Crystal & Symmetry & Method & Unit cell volume (36 atoms) [Å³] \\
\hline
Li$_7$Sn$_2$ & Cmmm & DFT-r2SCAN & 637.7 \\